First-principles data

At the r²SCAN level, Li2AgAu in Fm-3m shows a density of 8.76 g/cm³, an energy above competing phases of -9 meV/atom, a cohesive energy of 2.73 eV/atom and a states at Fermi level of 0.23 per eV per atom.

According to r²SCAN+rVV10, rock-salt SrS has a density of 3.65 g/cm³ and a cohesive energy of 5.00 eV/atom. Experiment gives it a density of 3.643 g/cm³ and a cohesive energy of 212 kcal/mol, or 4.6 eV per atom (0 K).

According to r²SCAN+rVV10, trigonal InSbTe3 in P3m1 has a density of 6.36 g/cm³, an energy above competing phases of 13 meV/atom, a cohesive energy of 2.85 eV/atom and a states at Fermi level of 0.08 per eV per atom.

At the r²SCAN+U+rVV10 level, monoclinic MnNaO2 in P21/m shows a density of 4.22 g/cm³. As measured, MnNaO2 (β, Pmmn) has a density of 4.2 g/cm³.

At the r²SCAN level, tetragonal Cu2S in P43212 shows a density of 6.05 g/cm³, an energy above competing phases of 25 meV/atom and a cohesive energy of 3.78 eV/atom. Experiment gives it a density of 5.93 g/cm³ (tetragonal, quenched high-pressure form, specific gravity). Experiment gives Cu2S (phase not stated) a cohesive energy of 3.55 eV per atom (heats of formation).

At the r²SCAN+rVV10 level, monoclinic Tc2WCsAs3 in P21/m shows a density of 6.91 g/cm³, an energy above competing phases of 21 meV/atom and a cohesive energy of 4.88 eV/atom.

According to r²SCAN+rVV10, tetragonal BaP4 in P42/nmc has a density of 2.88 g/cm³, an energy above competing phases of 119 meV/atom and a cohesive energy of 3.86 eV/atom.

According to r²SCAN, AlB2-type GdB2 has a density of 7.96 g/cm³, a cohesive energy of 5.99 eV/atom and a states at Fermi level of 0.42 per eV per atom. Experiment gives GdB2 (P6/mmm) a density of 7.92 g/cm³ (hexagonal, theoretical density).

At the r²SCAN level, CaNi2As2 in I4/mmm shows a density of 6.25 g/cm³, an energy above competing phases of -20 meV/atom, a cohesive energy of 4.15 eV/atom and a states at Fermi level of 0.46 per eV per atom.

At the r²SCAN level, monoclinic Si2CN4 in Pc (treated as non-magnetic) shows a density of 2.29 g/cm³ and a cohesive energy of 5.93 eV/atom.

According to GGA-PBE, tetragonal In4Sr in I4/mmm has a density of 5.97 g/cm³, an energy above competing phases of 16 meV/atom, a cohesive energy of 2.45 eV/atom and a states at Fermi level of 0.23 per eV per atom.

According to r²SCAN, Na(NH3)BH4 in Cc has a density of 0.90 g/cm³, an energy above competing phases of 13 meV/atom and a cohesive energy of 3.19 eV/atom.

At the r²SCAN+rVV10 level, rhombohedral ZrHg3Te2Br6 in R-3m (treated as non-magnetic) shows a density of 5.86 g/cm³ and a cohesive energy of 2.76 eV/atom.

At the r²SCAN level, rhombohedral HgLi2O2 in R-3m shows a density of 6.61 g/cm³ and a cohesive energy of 3.29 eV/atom.

At the r²SCAN level, LuMnSi in Pnma shows a density of 8.00 g/cm³, an energy above competing phases of -31 meV/atom, a cohesive energy of 4.73 eV/atom and a states at Fermi level of 0.69 per eV per atom.

At the r²SCAN+rVV10 level, orthorhombic KBCl4 in Cmcm shows a density of 1.96 g/cm³, an energy above competing phases of 16 meV/atom and a cohesive energy of 3.65 eV/atom.

According to GGA-PBEsol, orthorhombic Hf2BiCsO6 in Pmc21 has a density of 9.11 g/cm³.

According to r²SCAN+rVV10, monoclinic EuSO3 in P21/m has a density of 5.66 g/cm³, an energy above competing phases of 80 meV/atom and a cohesive energy of 5.16 eV/atom.

According to r²SCAN+D4, orthorhombic O in Cmcm (treated as non-magnetic) has a density of 2.24 g/cm³. When O (solid) is measured, the density is 1.568 g/cm³ (0 K).

At the r²SCAN+rVV10 level, monoclinic LiBO2 in P2/c shows a density of 2.21 g/cm³ and a cohesive energy of 5.94 eV/atom. In experiments on LiBO2 (P21/c), the density is 2.18 g/cm³.

At the r²SCAN+rVV10 level, VMoNF5 in P4cc shows a density of 3.69 g/cm³, an energy above competing phases of 101 meV/atom and a cohesive energy of 5.01 eV/atom.

At the r²SCAN level, monoclinic CaC2O5 in Cc shows a density of 2.69 g/cm³ and a cohesive energy of 5.90 eV/atom.

According to r²SCAN, rhombohedral BeCo6W6 in R-3m has a density of 15.16 g/cm³, an energy above competing phases of 75 meV/atom, a cohesive energy of 6.11 eV/atom and a states at Fermi level of 0.78 per eV per atom.

At the r²SCAN+rVV10 level, tetragonal Tl2SeCl4 in P4/mmm shows a density of 4.93 g/cm³ and a cohesive energy of 2.66 eV/atom.